Computed values

AgMnF3 (R-3c, #167), double counting: following, kelvin: 600 / PBEsol+DMFT at 600 K / spectral weight on magnetic ions normalised to the total at the poorer edge of the DMFT energy gap, assigned 0 if there is no gap or a broad band sets it 0.0 %
KCo2Te2 (I4/mmm, #139), double counting: fixed, kelvin: 600 / PBEsol+DMFT at 600 K with a fixed double counting / spectral weight on magnetic ions normalised to the total at the poorer edge of the DMFT energy gap, assigned 0 if there is no gap or a broad band sets it 0.0 %
Ba2CrRuO6 (P6_3mc, #186), double counting: following, kelvin: 600 / PBEsol+DMFT at 600 K / spectral weight on magnetic ions normalised to the total at the poorer edge of the DMFT energy gap, assigned 0 if there is no gap or a broad band sets it 42 %